{"formula": "CaMg3SiN4", "sg": "I41/a", "case": "Si vacancy", "xc": "r2SCAN with HSE06 band edges", "remark": "further charges may be stable", "transition level above valence band (+1/-1) [eV]": 2.07, "transition level below conduction band (+1/-1) [eV]": 1.64, "transition level above valence band (-3/-4) [eV]": 2.61, "transition level below conduction band (-3/-4) [eV]": 1.10}
{"formula": "amorphous Si3N4", "case": "interstitial Au, mean over sites", "xc": "HSE06", "remark": "this method failed its lab check in oxides; a learned potential made the glass", "transition level above valence band (+1/-1) [eV]": 2.32, "transition level below conduction band (+1/-1) [eV]": 1.89}
{"formula": "CaMg₂As₂", "sg": "P-3m1", "case": "O_As defect", "xc": "r2SCAN with HSE06 band edges", "transition level above valence band (+1/0) [eV]": 1.44, "transition level below conduction band (+1/0) [eV]": 0.47, "transition level above valence band (0/-1) [eV]": 1.90, "transition level below conduction band (0/-1) [eV]": 0.01}
{"formula": "CuInHfS₄", "sg": "Imma", "case": "Hf_In defect", "xc": "HSE06", "remark": "further charges may be stable", "transition level above valence band (+1/0) [eV]": 1.29, "transition level below conduction band (+1/0) [eV]": 0.01}
{"formula": "InGaZnO4", "sg": "P2/m", "case": "Hf on In's site next to a vacancy of In, an ordered alloy", "xc": "HSE06", "remark": "Hf_In–v_In can rearrange into a lower defect", "transition level above valence band (-1/-2) [eV]": 1.24, "transition level below conduction band (-1/-2) [eV]": 1.75}
{"formula": "CaTe₂O₅", "sg": "P2₁/c", "case": "Ni_Te defect, Wyckoff position 4e at (0.35, 0.14, 0.49)", "xc": "r2SCAN with HSE06 band edges", "transition level above valence band (-2/-4) [eV]": 4.14, "transition level below conduction band (-2/-4) [eV]": 0.57}
{"formula": "Si", "case": "Nᵢ–Sb_Si center", "xc": "r2SCAN", "transition level above valence band (+2/+1) [eV]": -0.08, "transition level above valence band (+1/0) [eV]": 0.17}
{"formula": "MgHgTe₂", "sg": "I-42d", "case": "V_Mg defect", "xc": "HSE06", "remark": "further charges may be stable", "transition level above valence band (+2/0) [eV]": 0.44, "transition level below conduction band (+2/0) [eV]": 1.19, "transition level above valence band (0/-2) [eV]": 0.76, "transition level below conduction band (0/-2) [eV]": 0.87}
{"formula": "monoclinic ZrO₂", "case": "Ti_Zr–Mg_Zr center", "xc": "HSE06", "transition level above valence band (0/-2) [eV]": 1.35, "transition level below conduction band (0/-2) [eV]": 3.86, "transition level above valence band (-2/-3) [eV]": 4.25, "transition level below conduction band (-2/-3) [eV]": 0.95}
{"formula": "BaAg₂PdF₆", "sg": "C2/m", "case": "V_Ba defect", "xc": "r2SCAN with HSE06 band edges", "transition level above valence band (0/-1) [eV]": 1.27, "transition level below conduction band (0/-1) [eV]": 2.02, "transition level above valence band (-1/-2) [eV]": 1.81, "transition level below conduction band (-1/-2) [eV]": 1.48}
{"formula": "SrLaAgSe2S", "sg": "Cmcm", "case": "F on Se's site", "xc": "r2SCAN+rVV10 with HSE06 band edges", "remark": "further charges may be stable", "transition level above valence band (+1/-1) [eV]": 1.98, "transition level below conduction band (+1/-1) [eV]": 0.33}
{"formula": "Pb₅Ti₅O₁₄", "sg": "P1", "case": "Hᵢ defect", "xc": "DD-RSH-CAM", "remark": "further charges may be stable", "transition level above valence band (+1/0) [eV]": 1.07}
{"formula": "C₁₄H₁₀Br₂Cu₂N₄", "sg": "C2/c", "case": "S_N defect, Wyckoff site 8f, x = 0.07, y = 0.27, z = 0.09", "xc": "HSE06", "transition level above valence band (+1/0) [eV]": 0.17, "transition level below conduction band (+1/0) [eV]": 1.54, "transition level above valence band (0/-1) [eV]": 1.65, "transition level below conduction band (0/-1) [eV]": 0.06}
{"formula": "MgCdSe₂", "sg": "P-4m2", "case": "Seᵢ defect", "xc": "HSE06", "transition level above valence band (+2/+1) [eV]": 0.02, "transition level below conduction band (+2/+1) [eV]": 2.47, "transition level above valence band (+1/0) [eV]": 0.38, "transition level below conduction band (+1/0) [eV]": 2.12}
{"formula": "amorphous WO3", "case": "Cl on O's site, mean over sites", "xc": "r2SCAN", "remark": "the same calculation in HSE06 failed its lab check; a learned potential made the glass", "transition level above valence band (+1/0) [eV]": 2.51, "transition level above valence band (0/-1) [eV]": 2.71, "transition level above valence band (+1/-1) [eV]": 2.61}
{"formula": "AuInS", "sg": "P2₁/c", "case": "Hᵢ defect", "xc": "HSE06", "remark": "further charges may be stable", "transition level above valence band (+1/-1) [eV]": 1.32, "transition level below conduction band (+1/-1) [eV]": 0.07}